At the r2SCAN level, NaI3O8 (P-4) (at 300 K) shows a 3rd-order/2nd-order force ratio in percent for thermal displacements with classical statistics of 16, a 100 × τ_4ph⁻¹/τ_total⁻¹ for heat-carrying modes of 15 and a percent of lattice heat conduction due to interband phonon tunneling of 39. At the r2SCAN level, kosnarite (KO₁₂P₃Zr₂) (evaluated at temperature T = 300 K) shows a 3rd-order/2nd-order force ratio in percent for thermal displacements with classical statistics of 13. At the r2SCAN level, orthorhombic AlCa₂CuO₅ (Ima2, #46) (evaluated at temperature T = 300 K) shows a 3rd-order/2nd-order force ratio in percent for thermal displacements with classical statistics of 17, a 100 × τ_4ph⁻¹/τ_total⁻¹ for heat-carrying modes of 7 and a percent of lattice heat conduction due to interband phonon tunneling of 15. According to r2SCAN, cubic Nd₂O₇Pt₂ (Fd3̄m, #227) (evaluated at temperature T = 300 K) has a 3rd-order/2nd-order force ratio in percent for thermal displacements with classical statistics of 13, a 100 × τ_4ph⁻¹/τ_total⁻¹ for heat-carrying modes of 6 and a percent of lattice heat conduction due to interband phonon tunneling of 3. At the r2SCAN+rVV10 level, monoclinic Ba₂Hf₃S₈ (C2/m, #12) (evaluated at temperature T = 300 K) shows a 3rd-order/2nd-order force ratio in percent for thermal displacements with classical statistics of 18, a 100 × τ_4ph⁻¹/τ_total⁻¹ for heat-carrying modes of 5 and a percent of lattice heat conduction due to interband phonon tunneling of 5. According to r2SCAN, monoclinic BaMgO₇P₂ (P2₁/c, #14) (evaluated at temperature T = 300 K) has a 3rd-order/2nd-order force ratio in percent for thermal displacements with classical statistics of 14. According to r2SCAN, monoclinic Al₁₀Ba₃O₂₀Ti (C2/m, #12) (evaluated at temperature T = 600 K) has a 3rd-order/2nd-order force ratio in percent for thermal displacements with classical statistics of 20, a 100 × τ_4ph⁻¹/τ_total⁻¹ for heat-carrying modes of 12 and a percent of lattice heat conduction due to interband phonon tunneling of 36. According to r2SCAN, orthorhombic BaO₄U (Pbcm, #57) (evaluated at temperature T = 300 K) has a 3rd-order/2nd-order force ratio in percent for thermal displacements with classical statistics of 16, a 100 × τ_4ph⁻¹/τ_total⁻¹ for heat-carrying modes of 11 and a percent of lattice heat conduction due to interband phonon tunneling of 12. At the r2SCAN level, orthorhombic Ba₂F₂GeS₃ (Pnma, #62) (evaluated at temperature T = 300 K) shows a 3rd-order/2nd-order force ratio in percent for thermal displacements with classical statistics of 20, a 100 × τ_4ph⁻¹/τ_total⁻¹ for heat-carrying modes of 6 and a percent of lattice heat conduction due to interband phonon tunneling of 7. According to r2SCAN, chalcopyrite AsGa₂P (evaluated at temperature T = 300 K) has a 3rd-order/2nd-order force ratio in percent for thermal displacements with classical statistics of 16, a 100 × τ_4ph⁻¹/τ_total⁻¹ for heat-carrying modes of 9 and a percent of lattice heat conduction due to interband phonon tunneling of 1. According to r2SCAN, orthorhombic CuO₄RhZn (Imma, #74) (evaluated at temperature T = 600 K) has a 3rd-order/2nd-order force ratio in percent for thermal displacements with classical statistics of 23, a 100 × τ_4ph⁻¹/τ_total⁻¹ for heat-carrying modes of 9 and a percent of lattice heat conduction due to interband phonon tunneling of 5. At the r2SCAN level, orthorhombic CeS₂ (Pnma, #62) (evaluated at temperature T = 600 K) shows a 3rd-order/2nd-order force ratio in percent for thermal displacements with classical statistics of 24, a 100 × τ_4ph⁻¹/τ_total⁻¹ for heat-carrying modes of 9 and a percent of lattice heat conduction due to interband phonon tunneling of 16. At the r2SCAN level, hexagonal BaCa₂O₁₂Y₆ (P6̄, #174) (evaluated at temperature T = 300 K) shows a 3rd-order/2nd-order force ratio in percent for thermal displacements with classical statistics of 15, a 100 × τ_4ph⁻¹/τ_total⁻¹ for heat-carrying modes of 6 and a percent of lattice heat conduction due to interband phonon tunneling of 17. According to r2SCAN, CdCrO4 (Cmcm) (at 600 K) has a 3rd-order/2nd-order force ratio in percent for thermal displacements with classical statistics of 20, a 100 × τ_4ph⁻¹/τ_total⁻¹ for heat-carrying modes of 31 and a percent of lattice heat conduction due to interband phonon tunneling of 20. At the r2SCAN level, half-Heusler CoSbTi (F4̄3m, #216) (evaluated at temperature T = 600 K) shows a 3rd-order/2nd-order force ratio in percent for thermal displacements with classical statistics of 18, a 100 × τ_4ph⁻¹/τ_total⁻¹ for heat-carrying modes of 7 and a percent of lattice heat conduction due to interband phonon tunneling of 1. At the r2SCAN level, cubic GaHfIrRu (F4̄3m, #216) (evaluated at temperature T = 300 K) shows a 3rd-order/2nd-order force ratio in percent for thermal displacements with classical statistics of 11, a 100 × τ_4ph⁻¹/τ_total⁻¹ for heat-carrying modes of 9 and a percent of lattice heat conduction due to interband phonon tunneling of 1. According to r2SCAN, AlB2-type B₂Hf (P6/mmm, #191) (evaluated at temperature T = 600 K) has a 3rd-order/2nd-order force ratio in percent for thermal displacements with classical statistics of 15, a 100 × τ_4ph⁻¹/τ_total⁻¹ for heat-carrying modes of 5 and a percent of lattice heat conduction due to interband phonon tunneling of 0.00. According to r2SCAN, tetragonal Cu₂HfS₄Zn (I4̄2m, #121) (evaluated at temperature T = 300 K) has a 3rd-order/2nd-order force ratio in percent for thermal displacements with classical statistics of 21, a 100 × τ_4ph⁻¹/τ_total⁻¹ for heat-carrying modes of 22 and a percent of lattice heat conduction due to interband phonon tunneling of 3. According to r2SCAN, monoclinic BiInO₆Sr₂ (P2₁/c, #14) (evaluated at temperature T = 600 K) has a 3rd-order/2nd-order force ratio in percent for thermal displacements with classical statistics of 24, a 100 × τ_4ph⁻¹/τ_total⁻¹ for heat-carrying modes of 16 and a percent of lattice heat conduction due to interband phonon tunneling of 30. According to r2SCAN+U+rVV10, CdI2-type I₂V (evaluated at temperature T = 600 K) has a 3rd-order/2nd-order force ratio in percent for thermal displacements with classical statistics of 28, a 100 × τ_4ph⁻¹/τ_total⁻¹ for heat-carrying modes of 16 and a percent of lattice heat conduction due to interband phonon tunneling of 1. According to r2SCAN+U, monoclinic NiO₆Sr₂Te (P2₁/c, #14) (evaluated at temperature T = 600 K) has a 3rd-order/2nd-order force ratio in percent for thermal displacements with classical statistics of 21, a 100 × τ_4ph⁻¹/τ_total⁻¹ for heat-carrying modes of 28 and a percent of lattice heat conduction due to interband phonon tunneling of 40. According to r2SCAN, rhombohedral Ba₃O₉Rh₂ (R3̄c, #167) (evaluated at temperature T = 300 K) has a 3rd-order/2nd-order force ratio in percent for thermal displacements with classical statistics of 17, a 100 × τ_4ph⁻¹/τ_total⁻¹ for heat-carrying modes of 10 and a percent of lattice heat conduction due to interband phonon tunneling of 10. According to r2SCAN, SrCa5O6 (C2/m) (at 600 K) has a 3rd-order/2nd-order force ratio in percent for thermal displacements with classical statistics of 20 and a 100 × τ_4ph⁻¹/τ_total⁻¹ for heat-carrying modes of 12. At the r2SCAN level, antiperovskite Sc3InN (Pm-3m) (at 300 K) shows a 3rd-order/2nd-order force ratio in percent for thermal displacements with classical statistics of 12, a 100 × τ_4ph⁻¹/τ_total⁻¹ for heat-carrying modes of 8 and a percent of lattice heat conduction due to interband phonon tunneling of 1.